Computed values

When Be₂HgCdS₄ (P3m1, trigonal) is calculated with PET-OMat-S+D3(BJ) (machine-learned potential), the conventional cell volume is 154.1 Å³ and the number of atoms in the cell is 8. When RuSnPb₂O₆ (P4/mmm, tetragonal) is calculated with SevenNet-l3i5 (machine-learned potential), the unit cell volume is 133.7 Å³, the number of atoms in the cell is 10 and the volume per atom is 13.37 Å³. We ran DFT-PBEsol on Pt3Ag (R-3m) and found that its cell volume (hexagonal axes) is 183.2 Å³ and its number of formula units Z is 3. When Sr4Bi3Te (Pm-3m) is calculated with DFT (r2SCAN), the cell volume V is 315.7 Å³ and the number of formula units Z is 1. We ran DFT-PBEsol on Na2UF8 (I4/mmm) and found that its unit cell volume is 326.9 Å³, its number of formula units Z is 2 and its volume per atom is 14.86 Å³. We ran r2SCAN+rVV10 on PbSnS3 (Pnma) and found that its cell volume V (Z = 4) is 491.4 Å³ and its volume per atom is 24.57 Å³. We ran DFT (LDA) on TaSi (I4₁md, tetragonal) and found that its conventional cell volume is 130.8 Å³ and its number of atoms in the cell is 8. We ran PET-OMat-S (machine-learned potential) on NbTaC₂ (R3̄m, rhombohedral) and found that its conventional cell volume (hexagonal axes, 24 atoms) is 271.9 Å³ and its volume per atom is 11.33 Å³. When Ba2Bi2O2Se3 (C2/m) is calculated with DFT (r2SCAN), the volume of the unit cell (18 atoms) is 485.1 Å³. We ran DFT (r2SCAN) on Co4Be3Si (I4/mmm) and found that its cell volume V (Z = 2) is 142.7 Å³. When Cs2BeF4 (Pnma) is calculated with DFT (r2SCAN), the unit cell volume (Z = 4) is 534.8 Å³. When SrCaSc2Sb2O2 (Pmm2) is calculated with hybrid DFT (HSE06), the conventional cell volume (8 atoms) is 195.9 Å³. We ran SG4 on Zr₃C (R3̄c, rhombohedral) and found that its unit cell volume (hexagonal axes) is 442.9 Å³ and its number of atoms in the cell is 24. We ran MACE-MPA-0 (machine-learned potential) on Cu₆PtRh (P6̄m2, hexagonal) and found that its cell volume V (8 atoms) is 102.4 Å³. When BeLiN (P2₁/c, monoclinic) is calculated with N12, the volume of the conventional unit cell (12 atoms) is 98.91 Å³. We ran DFT-PBEsol on Na₂CsAs (R3̄m, rhombohedral) and found that its volume of the conventional unit cell (hexagonal axes, 12 atoms) is 400.8 Å³. We ran r2SCAN+rVV10 on InGe₃Te (P3̄m1, trigonal) and found that its unit-cell volume (10 atoms) is 275.8 Å³ and its volume per atom is 27.58 Å³. We ran hybrid DFT (HSE06) on Ba₂SeS (P4/mmm, tetragonal) and found that its volume of the unit cell is 139.0 Å³, its number of formula units Z is 1 and its volume per atom is 34.75 Å³. When In₃Sc₄Se (Cmmm, orthorhombic) is calculated with PET-OMAD-S (machine-learned potential), the unit-cell volume is 370.8 Å³ and the number of atoms in the cell is 16. We ran DFT (r2SCAN) on NiPdTiSi (F4̄3m, cubic) and found that its volume of the unit cell (16 atoms) is 212.4 Å³. When ZrCu₂Na₂Te₄ (C2/m, monoclinic) is calculated with DFT-PBEsol, the unit-cell volume is 447.0 Å³ and the number of formula units Z is 2. When TiSbSe₄ (C2/m, monoclinic) is calculated with r2SCAN+rVV10, the volume of the conventional unit cell is 297.1 Å³ and the number of atoms in the cell is 12. When iron triantimonide (FeSb₃) (Im3̄, cubic) is calculated with SevenNet-0 (machine-learned potential), the cell volume is 763.2 Å³, the number of atoms in the cell is 32 and the volume per atom is 23.85 Å³. When InHgNaBr₆ (P312, trigonal) is calculated with PET-OMat-S+D3(BJ) (machine-learned potential), the unit-cell volume is 274.0 Å³, the number of formula units Z is 1 and the volume per atom is 30.44 Å³.